Calculated properties

Task: estimate the PBEsol with spin–orbit coupling result for U2Ti (space group P6/mmm, hexagonal).
Answer: superconducting gap 0.21 meV, gap spread 110 %, London penetration depth 74 nm, coherence length 140 nm, Sommerfeld coefficient with phonon enhancement 18 mJ/(K² mol of formula units) and states of both spins at Fermi level 1.58 per eV per atom

Task: estimate the r²SCAN result for a vacant Te site paired with a vacant Te site in zinc telluride (ZnTe) (remark: v_Te–v_Te can rearrange into a lower defect).
Answer: metastable transition level above valence band (+4/+3) 0.11 eV

Q: What does HSE06 give for a Zr-for-Al substitution in melt-quenched amorphous AlN (mean of the individual site values) (remark: this method failed its lab check in oxides; a learned potential made the glass; the carrier often lies away from the defect)?
A: The transition level above valence band (+1/-1) is 3.03 eV and the transition level below conduction band (+1/-1) is 0.49 eV.

Task: estimate the r2SCAN with spin–orbit coupling result for electrons in HfRuIrAl (space group F-43m) (remark: The undoped crystal's own electrons and holes change the coefficient by 10 μV/K or more up to 10¹⁹ per cm³ at 300 K, up to 10²⁰ at 600 K and up to 10²⁰ at 900 K, and the second set's often at heavier doping and lower temperature too. Those values hang on the gap, and on giving electrons and holes the same relaxation time. HSE06 gives these bands a gap of 0.49 eV).
Answer: highest power factor over relaxation time (300 K) 40 ×10¹⁰ W/(m K² s), highest power factor over relaxation time (600 K) 79 ×10¹⁰ W/(m K² s) and highest power factor over relaxation time (900 K) 120 ×10¹⁰ W/(m K² s)

Task: estimate the r²SCAN result for Na3LiWO5 (space group P-1, triclinic).
Answer: formation energy -2.2 eV/atom

Task: estimate the r2SCAN+rVV10 result for Cs2MoSe4 (space group Pnma).
Answer: field gradient Vzz (Mo) 0.80 ×10²¹ V/m², field gradient's asymmetry (Mo) 1, quadrupole coupling size (Mo) 0.427 MHz and highest NQR line (Mo) 0.113 MHz

Task: estimate the PBEsol with spin–orbit coupling result for Hf2AlN MAX phase.
Answer: superconducting temperature at other mu star (0.10) 0.13 K and superconducting temperature at other mu star (0.16) 0.00 K

Task: estimate the OFR2 result for Ca2IrAlO6 (space group C2/m, monoclinic).
Answer: magnetic moment 0.1 μB/atom

Task: estimate the GAM result for Ba2Zn2AsSbF2 (space group P4mm, tetragonal) (-0.5% [100] uniaxial strain) (remark: doubtful: the k-mesh, or the interpolation on it, may be too coarse).
Answer: lowest optical phonon at the zone centre (negative if imaginary) -31.29 cm⁻¹

Q: What does PBEsol+SOC give for MgMoBr6 (space group R-3)?
A: The magnetic moment is 0.2 μB/atom.

Q: What does r²SCAN give for BaCaAu2Zn2 (space group P-3m1, trigonal)?
A: The interband ε2 (3 eV) is 5.1 and the interband ε2 (5 eV) is 5.7.

Q: What does r2SCAN+U give for CsMo4O4(P3O10)(P2O7)2 (space group P-1)?
A: The field gradient Vzz (Cs) is -5.31 ×10²¹ V/m², the field gradient's asymmetry (Cs) is 0.96, the quadrupole coupling size (Cs) is 0.440 MHz and the highest NQR line (Cs) is 0.085 MHz.

Task: estimate the r²SCAN result for PtIn8O8 (space group Fm-3m).
Answer: elastic constant (C11) 243 GPa, elastic constant (C12) 77.1 GPa and elastic constant (C44) 33.3 GPa

Q: What does r2SCAN+U+rVV10 give for C4H8CrO5 (space group C2/c, monoclinic)?
A: The electrons per atom (filled shells, Cr 3d) is 4.4, the band centre from the valence band top (filled shells, Cr 3d) is -1.29 eV, the electrons per atom (filled shells, H 1s) is 0.6, the band centre from the valence band top (filled shells, H 1s) is -6.51 eV, the electrons per atom (filled shells, C 2p) is 2.5 and the band centre from the valence band top (filled shells, C 2p) is -6.42 eV.

Q: What does r2SCAN+rVV10 with HSE06 band edges give for I4/mmm TiAl3(101) on R3m InSe(0001) (remark: this method failed a lab check: a barrier's change between two metals on one substrate)?
A: The electron barrier is 0.61 eV and the hole barrier is 0.52 eV.

Q: What does r²SCAN give for a crystalline Mo3Mg/a-ZrO2 stack, interfacial oxygen 7 nm⁻² (remark: a learned potential made the glass)?
A: The work function of the parted electrode is 4.290 eV and the unrelaxed work of separation is 3.422 J/m².

Experiment gives Na2Se (Fm-3m) a formation enthalpy of -343.2 kJ/mol.
Task: estimate the PBE0 result for antifluorite disodium selenide (space group Fm-3m, cubic).
Answer: formation energy -1.2 eV/atom

Q: What does r2SCAN+rVV10 with HSE06 band edges give for the dicalcium silicide (001)/sodium hydride (100) heterojunction?
A: The valence offset (film less substrate) is 3.25 eV and the conduction offset (film less substrate) is -0.973 eV.

Q: What does r2SCAN+U+rVV10 give for Mn2ZrF8·6H2O (space group C2/c, monoclinic)?
A: The volume is 9 Å³/atom.

Task: estimate the HSE06 result for hollandite KIr4O8 (space group C2/m, monoclinic).
Answer: sizes of the largest moments within atomic spheres (Ir) 0.34 μB and sizes of the largest moments within atomic spheres (O) 0.25 μB

Q: What does r²SCAN give for HfTiCu2Ge4 (space group P4mm)?
A: The electrons per atom (filled shells, Hf 5d) is 3.3, the band centre from the Fermi level (filled shells, Hf 5d) is -2.62 eV, the electrons per atom (filled shells, Ti 3d) is 3.0, the band centre from the Fermi level (filled shells, Ti 3d) is -1.73 eV, the electrons per atom (filled shells, Cu 3d) is 9.7 and the band centre from the Fermi level (filled shells, Cu 3d) is -3.41 eV.

Q: What does HSE06+D3 give for TcP (space group F-43m, cubic)?
A: The magnetic moment is 0.0 μB/atom.

Task: estimate the r²SCAN result for Co4Rh (space group I4/m).
Answer: interband ε2 (0.5 eV) 67, interband ε2 (0.75 eV) 38, interband ε2 (1 eV) 29, interband ε2 (1.25 eV) 29, interband ε2 (1.5 eV) 27 and interband ε2 (2 eV) 24

Task: estimate the r2SCAN+DMFT at 600 K result for Sr7Tc8O24 (space group P-4m2, tetragonal) (double counting: following, bands: r2scan, kelvin: 600).
Answer: magnetic ions' share of the states at the poorer edge of the gap by DMFT, taken as 0 if there is no gap or a wide band sets it 0.00 %